Calculated properties

Crystal, Symmetry, Theory, Result
praseodymium oxybromide (PrOBr), "P4/nmm, #129", r2SCAN, quadrupole coupling size (Br) 31.8 MHz; highest NQR line (Br) 15.9 MHz
NiO₆RhSr₂, "P2₁/c, #14", r2SCAN+U, quadrupole coupling size (Ni) 0.886 MHz; highest NQR line (Ni) 0.476 MHz; field gradient Vzz (Rh) -0.68 ×10²¹ V/m²; field gradient's asymmetry (Rh) 0.74
Ga₂MgPdSr, "Imm2, #44", r2SCAN, quadrupole coupling size (Mg) 2.21 MHz; highest NQR line (Mg) 0.602 MHz; field gradient Vzz (Pd) 9.24 ×10²¹ V/m²; field gradient's asymmetry (Pd) 0.02; quadrupole coupling size (Pd) 147 MHz; highest NQR line (Pd) 44.2 MHz
ordered K₀.₅Li₀.₅Br, "Cmcm, #63", r2SCAN+rVV10, quadrupole coupling size (Li) 0.037 MHz; highest NQR line (Li) 0.021 MHz
RbKAsCl6, P312, r2SCAN+rVV10, quadrupole coupling size (K) 2.52 MHz; highest NQR line (K) 1.26 MHz; field gradient Vzz (As) 0.089 ×10²¹ V/m²; field gradient's asymmetry (As) 0.00; quadrupole coupling size (As) 0.670 MHz; highest NQR line (As) 0.335 MHz
Br₆Cu₂RbSb, "R-3, #148", r2SCAN+rVV10, quadrupole coupling size (Cu) 47.3 MHz; highest NQR line (Cu) 23.6 MHz; field gradient Vzz (Sb) -1.35 ×10²¹ V/m²; field gradient's asymmetry (Sb) 0.00; quadrupole coupling size (Sb) 17.7 MHz; highest NQR line (Sb) 5.30 MHz
Mg₆MnN₅, "P6₃/mcm, #193", r2SCAN, quadrupole coupling size (Mn) 6.49 MHz; highest NQR line (Mn) 1.95 MHz
AuNbPtTa, "P4mm, #99", r2SCAN, quadrupole coupling size (Nb) 5.95 MHz; highest NQR line (Nb) 0.991 MHz